First-principles data

formula & space group & method & remark & result \\
\hline
Co$_{12}$Pt$_4$C & Im$\bar{3}$m & DFT (r2SCAN) & - & cell volume V (Z = 2) 394.1 Å³ \\
Mg$_2$SnZnO$_4$ & Pmm2 & MACE-MPA-0+D3(BJ) (machine-learned potential) & - & unit-cell volume (8 atoms) 94.77 Å³ \\
Re3Fe2Si3 & P63/mcm & DFT (r2SCAN) & - & unit cell volume 198.1 Å³; number of formula units Z 2 \\
Pb4HgS3Se2 & I4mm & DFT (LDA) & - & unit-cell volume (20 atoms) 491.7 Å³ \\
Nb$_2$Cr$_4$C$_3$ & P2$_1$/m & DFT (r2SCAN) & - & cell volume 420.5 Å³; number of formula units Z 4 \\
Ni$_3$PtO$_5$ & C2/m & r2SCAN+U & - & volume of the unit cell 374.4 Å³; number of atoms in the cell 36 \\
BaEuSn$_2$O$_6$ & P4/mmm & PET-OMat-S (machine-learned potential) & - & volume of the unit cell 143.4 Å³; number of atoms in the cell 10 \\
ZnInGa$_3$ & Cm & DFT (r2SCAN) & - & volume of the conventional unit cell (Z = 2) 194.1 Å³ \\
Ca$_3$Sn & P6$_3$/m & DFT (PBEsol) & - & volume of the conventional unit cell (8 atoms) 243.7 Å³ \\
Ga10PdTi4Zn & Immm & DFT (r2SCAN) & - & cell volume V 481.9 Å³; number of atoms in the cell 32; volume per atom 15.06 Å³ \\
KZnP & P6$_3$/mmc & DFT (PBE) & - & unit-cell volume 148.4 Å³; number of atoms in the cell 6; volume per atom 24.73 Å³ \\
SeBr$_3$ & Cm & r2SCAN+D3(BJ) & - & unit cell volume (16 atoms) 502.7 Å³; volume per atom 31.42 Å³ \\
Pd$_5$CoCu$_4$Bi$_2$ & Cm & DFT (r2SCAN) & - & unit cell volume (24 atoms) 370.7 Å³ \\
Ni3PtSi4 & Pm & DFT (PBEsol) & - & unit cell volume (Z = 1) 100.8 Å³ \\
W$_3$MoS$_2$Se$_6$ & P3m1 & GFN1-xTB (tight binding) & doubtful: it relaxed to a cell whose proportions differ from the given one's by over 8% & unit cell volume (12 atoms) 221.8 Å³ \\
Mo2Co21C6 & Fm-3m & DFT (PBE) & - & cell volume V 1107 Å³; number of formula units Z 4 \\
V7Mn8Si & R3m & DFT (r2SCAN) & - & unit cell volume (hexagonal axes, Z = 3) 649.0 Å³ \\
Sr$_2$Au$_3$Ge$_5$ & Ibam & DFT (r2SCAN) & - & volume of the unit cell 864.8 Å³; number of formula units Z 4 \\
LaInSTe & R3m & DFT (PBEsol) & - & unit cell volume (hexagonal axes, Z = 3) 377.2 Å³ \\
Mo5Si & Cmmm & DFT (r2SCAN) & - & cell volume 180.3 Å³; number of atoms in the cell 12 \\
CoAg$_3$Cu$_4$ & Pmm2 & DFT (PBEsol) & - & unit cell volume 106.4 Å³; number of atoms in the cell 8 \\
C$_{18}$H$_{15}$ClN$_2$O$_2$S & P$\bar{1}$ & r2SCAN+rVV10 & - & volume of the conventional unit cell 809.6 Å³; number of atoms in the cell 78; volume per atom 10.38 Å³ \\
PtAg$_3$ & I4/mmm & DFT (PBEsol) & - & unit-cell volume (Z = 2) 129.0 Å³ \\
La$_2$Mg$_{12}$Pt$_7$ & P$\bar{6}$ & DFT (r2SCAN) & - & volume of the unit cell (21 atoms) 415.8 Å³; volume per atom 19.80 Å³ \\